Computed values

At the r²SCAN+SOC level, Sn6SiO8 (space group F-43m) shows a spin-splitting energy ΔE (VB) of 1 meV, a magnitude of the conduction-band spin splitting of 1 meV and a conduction-band spin-splitting constant α of 0.07 eV Å.
At the r²SCAN+SOC level, FrYSe₄ (space group P4/nbm) shows a spin-splitting energy ΔE (VB) of 0.00 meV, an α (VB spin splitting) of 0.00 eV Å, a magnitude of the conduction-band spin splitting of 0.00 meV and a conduction-band spin-splitting constant α of 0.00 eV Å.
At the r²SCAN+SOC level, KNaSb₂O₄ (space group C2) shows a spin-splitting energy ΔE (VB) of 0.00 meV and a magnitude of the conduction-band spin splitting of 0.00 meV.
According to r²SCAN+SOC, Na₃Sc₂(PO₄)₃ (space group Cc) has a spin-splitting energy ΔE (VB) of 0.00 meV and a magnitude of the conduction-band spin splitting of 0.00 meV.
According to r²SCAN+SOC, C₆H₄B₂O₄ (space group Pbca) has a spin-splitting energy ΔE (VB) of 0.00 meV, an α (VB spin splitting) of 0.00 eV Å, a magnitude of the conduction-band spin splitting of 0.00 meV and a conduction-band spin-splitting constant α of 0.00 eV Å.
According to r²SCAN+SOC, Rb3Ac2InO6 (space group C2/m) has a spin-splitting energy ΔE (VB) of 0.00 meV, an α (VB spin splitting) of 0.00 eV Å, a magnitude of the conduction-band spin splitting of 0.00 meV and a conduction-band spin-splitting constant α of 0.00 eV Å.
According to r²SCAN+SOC, Pa(SO4)2Cl (space group P-3m1) has a spin-splitting energy ΔE (VB) of 0.00 meV, an α (VB spin splitting) of 0.00 eV Å, a magnitude of the conduction-band spin splitting of 0.00 meV and a conduction-band spin-splitting constant α of 0.00 eV Å.
According to r²SCAN+SOC, Rb₂PbNb₂O₇ (space group Imm2) has a spin-splitting energy ΔE (VB) of 0.00 meV, an α (VB spin splitting) of 0.08 eV Å, a magnitude of the conduction-band spin splitting of 30 meV and a conduction-band spin-splitting constant α of 0.14 eV Å.